Computed values

PBEsol run on Y2Mg3Pd (P4/mmm, tetragonal) finished: volume of the unit cell = 141.5 Å³, number of formula units Z = 1, volume per atom = 23.58 Å³
PBEsol run on Ni2Cu (P2/m, monoclinic) finished: volume of the unit cell = 63.94 Å³, number of atoms in the cell = 6